Simulation summary

r²SCAN+rVV10 and r²SCAN predicts that AgAlSnTe4 [I-4] has a Fröhlich coupling constant α for electrons of 0.333, a polaron binding energy E_pol (electron) of 6.6 meV, a conduction-band polaron mass of 0.39 m_0, a dimensionless Fröhlich hole–phonon coupling constant of 0.363, a hole polaron binding energy of 7.2 meV and an effective mass of the hole polaron of 0.48 m_0.

r²SCAN predicts that γ-Cd(OH)2 has a Fröhlich coupling constant α for electrons of 1.65, a polaron binding energy E_pol (electron) of 92 meV, a conduction-band polaron mass of 0.45 m_0, a dimensionless Fröhlich hole–phonon coupling constant of 4.96, a hole polaron binding energy of 293 meV and an average longitudinal optical (LO) phonon energy of 55 meV.

r²SCAN gives Se3 Si1 Y1 [P2_1/c] a Fröhlich coupling constant α for electrons of 2.42, a polaron binding energy E_pol (electron) of 59 meV, a conduction-band polaron mass of 3.0 m_0, a dimensionless Fröhlich hole–phonon coupling constant of 1.73, a hole polaron binding energy of 42 meV and an effective mass of the hole polaron of 1.3 m_0.

r²SCAN gives Nb2 O13 Se4 [Pc] a Fröhlich coupling constant α for electrons of 3.51, a polaron binding energy E_pol (electron) of 270 meV, a dimensionless Fröhlich hole–phonon coupling constant of 5.02, a hole polaron binding energy of 396 meV and an average longitudinal optical (LO) phonon energy of 73 meV.